DFT results

DFT-PBEsol run on IrOs2O6 (iridium osmium oxide) [P4_2/mnm, no. 136] finished: cell volume (18 atoms) = 189.5 Å³
DFT-PBEsol run on Si4C3Ge [Amm2, no. 38] finished: cell volume = 200.0 Å³, number of atoms in the cell = 16